Simulation summary

[r²SCAN] TlZnPdF6 (space group Imma): Zn–F nearest-neighbor distance = 1.94 Å, Pd–F nearest-neighbor distance = 1.96 Å, Tl–F nearest-neighbor distance = 2.76 Å